{"compound": "Zn2SnSe4", "space_group": "I-4", "method": "r²SCAN+rVV10", "electron density of states mass [m_e]": 0.16, "effective density of conduction states at 300 K [per cm³]": 1.6e+18, "distance to the next conduction band [eV]": 1.48, "hole mass [m_e]": 0.60, "hole density of states mass [m_e]": 1.5, "effective density of valence states at 300 K [per cm³]": 4.7e+19}